ScPtGa (#62) by DFT (PBEsol) → volume 17 Å³ per atom
Cs2PdBiSb (#38), superlattice with a 1 + 1 repeat by SG4 → volume 39 Å³ per atom
Sc2HfN2 (#71) by OFR2 → volume 14 Å³ per atom
CaTcF6 (#148), (0001)-plane biaxial strain: -2% by DFT (PBEsol) → volume 18 Å³ per atom
SrSe3 (#41) by r²SCAN+rVV10 → volume 28 Å³ per atom
HfZrPtSe6 (#156), (0001)-plane biaxial strain: -0.5% by optPBE-vdW → volume 25 Å³ per atom
Pb2SnSeTe2 (#5) by PET-OMAD-S (machine-learned potential) → volume 31 Å³ per atom
Ti4MoCu3 (P4mm) by DFT (PBEsol) → volume 14 Å³ per atom
Rb2H2SSe (#6) by optB88-vdW → volume 27 Å³ per atom
Pd2CuSn4 (R-3m) by MACE-MPA-0 (machine-learned potential) → volume 22 Å³ per atom
Co3FeNi4 (Cm) by EAM (force field) → volume 11 Å³ per atom
Sr7Ga16PoTe16Se16 (#3) by HSEsol → volume 29 Å³ per atom
MgThBr6 (#162) by r²SCAN+D3(BJ) → volume 35 Å³ per atom
SrCaZn (Pnma) by DFT (r2SCAN) → volume 37 Å³ per atom
SrMgCu (#71) by DFT (r2SCAN) → volume 27 Å³ per atom
ordered Hf0.5Zr0.5Fe2 (#216) by DFT (r2SCAN) → volume 15 Å³ per atom